DFT results

Formula	Space group	System	Method	Remark	Result
SrCuSF	P4/nmm	Cu vacancy	DD-RSH-CAM	-	acceptor level (0/−) above Ev 0.14 eV; acceptor level (0/−) below Ec 3.79 eV
CaBa₂F₆	Immm	vacant F site, site multiplicity 4, Wyckoff letter h, frac. coords 0 0.28 0.5	r²SCAN with HSE06 band edges	further charges may be stable	donor level (+/0) above Ev 7.36 eV; donor level (+/0) below Ec 1.30 eV; acceptor level (0/−) above Ev 8.28 eV; acceptor level (0/−) below Ec 0.38 eV
ordered ZnSe₀.₈S₀.₂	R3m	interstitial Se	r²SCAN with HSE06 band edges	-	donor level (+/0) above Ev 0.07 eV; donor level (+/0) below Ec 2.38 eV
Ba₈Al₁₀O₄₁B₁₂	P-1	antisite Al on the B sublattice, 2i site at (0.4, 0.72, 0.65)	hybrid DFT (HSE06)	-	transition level (0/2−) above Ev 5.80 eV; transition level (0/2−) below Ec 0.45 eV
cubic scandia	Ia-3	O-site F complexed with a H interstitial defect	hybrid DFT (HSE06)	-	transition level (2+/0) above Ev 3.49 eV; transition level (2+/0) below Ec 2.20 eV; acceptor level (0/−) above Ev 5.53 eV; acceptor level (0/−) below Ec 0.17 eV; double acceptor level (−/2−) above Ev 5.60 eV; double acceptor level (−/2−) below Ec 0.10 eV
Ag₃SbSe₄	Pmn2₁	antisite Sb on the Ag sublattice, on the 2a site, fractional coordinates 0, 0.16, 0	r²SCAN+rVV10 with HSE06 band edges	further charges may be stable; From another starting structure this defect rearranged the whole cell, so a lower form exists, its energies are upper limits, and its levels may be wrong	double donor level (2+/+) above Ev 0.82 eV; double donor level (2+/+) below Ec 0.06 eV; donor level (+/0) above Ev 0.86 eV; donor level (+/0) below Ec 0.02 eV
4H-silicon carbide	-	Si-site Be complexed with an O interstitial defect	hybrid DFT (HSE06)	Be_Si–O_i can rearrange into a lower defect	acceptor level (0/−) above Ev 1.38 eV; acceptor level (0/−) below Ec 1.76 eV; double acceptor level (−/2−) above Ev 1.84 eV; double acceptor level (−/2−) below Ec 1.30 eV
MgLi₂Si	P-43m	antisite Li on the Mg sublattice, Wyckoff site 3c, atomic coordinates 0, 0.5, 0.5	hybrid DFT (HSE06)	-	acceptor level (0/−) above Ev 0.00 eV; acceptor level (0/−) below Ec 0.49 eV
ordered Ga₀.₈₇₅Al₀.₁₂₅P	F-43m	interstitial P	hybrid DFT (HSE06)	-	donor level (+/0) above Ev 1.06 eV; donor level (+/0) below Ec 1.21 eV; acceptor level (0/−) above Ev 1.28 eV; acceptor level (0/−) below Ec 0.99 eV
h-boron nitride	P6₃/mmc	B-site Li	DD-RSH-CAM	-	acceptor level (0/−) above Ev 3.20 eV; acceptor level (0/−) below Ec 3.54 eV
Ba3In2O6	I4/mmm	interstitial In	DD-RSH-CAM	further charges may be stable	triple donor level (3+/2+) above Ev 3.01 eV; triple donor level (3+/2+) below Ec 0.09 eV; double donor level (2+/+) above Ev 3.06 eV; double donor level (2+/+) below Ec 0.04 eV; donor level (+/0) above Ev 3.09 eV; donor level (+/0) below Ec 0.01 eV
orthorhombic MgSiN2	Pna21	Si on Mg's site	r²SCAN with HSE06 band edges	-	transition level (2+/0) above Ev 3.86 eV; transition level (2+/0) below Ec 1.67 eV; acceptor level (0/−) above Ev 4.79 eV; acceptor level (0/−) below Ec 0.74 eV; double acceptor level (−/2−) above Ev 5.00 eV; double acceptor level (−/2−) below Ec 0.53 eV
ordered Zr₀.₅Ti₀.₅O₂	P2/c	vacant Zr site	hybrid DFT (HSE06)	-	acceptor level (0/−) above Ev 1.53 eV; acceptor level (0/−) below Ec 3.21 eV
SrSc2F8	C2/m	F vacancy, site 4i at 0.39 0 0.22	DD-RSH-CAM	-	donor level (+/0) above Ev 9.94 eV; donor level (+/0) below Ec 2.00 eV; acceptor level (0/−) above Ev 10.66 eV; acceptor level (0/−) below Ec 1.29 eV
pabstite (SnBaSi₃O₉)	-	O-site F, Wyckoff position 12l (0.09, 0.41, 0.11)	hybrid DFT (HSE06)	-	transition level (+/−) above Ev 4.62 eV; transition level (+/−) below Ec 1.18 eV
ordered InAs₀.₅P₀.₅	P-4m2	vacant As site	DD-RSH-CAM	-	transition level (3+/+) above Ev 0.03 eV; transition level (3+/+) below Ec 0.89 eV; transition level (+/−) above Ev 0.79 eV; transition level (+/−) below Ec 0.14 eV
Al₂Ba₃F₁₂	Pnnm	F-site S, at (x, y, z) = (0.04, 0.86, 0), Wyckoff 4g	r²SCAN with HSE06 band edges	further charges may be stable	triple donor level (3+/2+) above Ev 1.89 eV; triple donor level (3+/2+) below Ec 7.33 eV; double donor level (2+/+) above Ev 2.16 eV; double donor level (2+/+) below Ec 7.05 eV; donor level (+/0) above Ev 3.71 eV; donor level (+/0) below Ec 5.51 eV
ordered Cd₀.₅Zn₀.₅Se	Pmn2₁	Cd-site Li	r²SCAN+rVV10 with HSE06 band edges	-	acceptor level (0/−) above Ev 0.07 eV; acceptor level (0/−) below Ec 1.78 eV
Ba₃S₄I₂	C2/c	I-site O	hybrid DFT (HSE06)	further charges may be stable	donor level (+/0) above Ev 0.26 eV; donor level (+/0) below Ec 2.99 eV; acceptor level (0/−) above Ev 0.74 eV; acceptor level (0/−) below Ec 2.51 eV
InScY₂S₆	R3	vacant Sc site	hybrid DFT (HSE06)	-	transition level (−/3−) above Ev 1.45 eV; transition level (−/3−) below Ec 1.19 eV
Mg2Mo3O8	P63mc	Nb on Mo's site	hybrid DFT (HSE06)	-	donor level (+/0) above Ev 0.71 eV; donor level (+/0) below Ec 1.20 eV; acceptor level (0/−) above Ev 1.41 eV; acceptor level (0/−) below Ec 0.49 eV
Ag2CdZn3Ga2S8	P1	N on S's site, site 1a at 0.85 0.82 0.74	hybrid DFT (HSE06)	-	acceptor level (0/−) above Ev 0.56 eV; acceptor level (0/−) below Ec 2.10 eV
MoZnSr₂O₆	I4/m	Zn-site Mn	r²SCAN with HSE06 band edges	-	transition level (5+/4+) above Ev 0.70 eV; transition level (5+/4+) below Ec 2.95 eV; transition level (4+/3+) above Ev 0.86 eV; transition level (4+/3+) below Ec 2.78 eV; triple donor level (3+/2+) above Ev 1.02 eV; triple donor level (3+/2+) below Ec 2.63 eV
Be₂SrN₂	I4/mcm	vacant Sr site	r²SCAN with HSE06 band edges	further charges may be stable	double acceptor level (−/2−) above Ev 0.80 eV; double acceptor level (−/2−) below Ec 2.26 eV
fergusonite YNbO4	C2/c	Mg on Y's site	DD-RSH-CAM	-	triple donor level (3+/2+) above Ev 1.00 eV; triple donor level (3+/2+) below Ec 5.39 eV
a-La₂Si₂O₇	-	La-site Y, average over sites	DFT (r2SCAN)	the same calculation in HSE06 failed its lab check; a learned potential made the glass	donor level (+/0) above Ev 0.17 eV; acceptor level (0/−) above Ev 4.45 eV
ordered ZnTe₀.₂Se₀.₈	I-4m2	Zn-site Al, on the 4e position, fractional coordinates 0, 0, 0.4	r²SCAN with HSE06 band edges	-	donor level (+/0) above Ev 2.05 eV; donor level (+/0) below Ec 0.02 eV
Tm2Ti2O7	Fd-3m	interstitial Ti	hybrid DFT (HSE06)	4f levels left out	transition level (4+/3+) above Ev 3.04 eV; transition level (4+/3+) below Ec 1.37 eV; triple donor level (3+/2+) above Ev 3.46 eV; triple donor level (3+/2+) below Ec 0.95 eV; transition level (3−/4−) above Ev 4.06 eV; transition level (3−/4−) below Ec 0.35 eV
a-Al₂O₃	-	Al-site Os, average over sites	DFT (r2SCAN)	the same calculation in HSE06 failed its lab check; a learned potential made the glass	triple donor level (3+/2+) above Ev -0.19 eV; double donor level (2+/+) above Ev 1.01 eV; donor level (+/0) above Ev 2.10 eV; acceptor level (0/−) above Ev 2.96 eV
hexagonal lanthana	P-3m1	La-site Y complexed with a vacant La site	PBE0	the host may rearrange around Y_La–v_La(0); the host may rearrange around Y_La–v_La(-1)	acceptor level (0/−) above Ev 1.30 eV
cesium selenocyanate (CsSeCN)	Pnma	H interstitial defect	hybrid DFT (HSE06)	-	donor level (+/0) above Ev 2.12 eV; donor level (+/0) below Ec 2.81 eV; acceptor level (0/−) above Ev 2.31 eV; acceptor level (0/−) below Ec 2.62 eV
T-yttrium tantalate	I4₁/a	antisite Ta on the Y sublattice	DD-RSH-CAM	further charges may be stable	double donor level (2+/+) above Ev 4.53 eV; double donor level (2+/+) below Ec 2.83 eV; donor level (+/0) above Ev 5.89 eV; donor level (+/0) below Ec 1.47 eV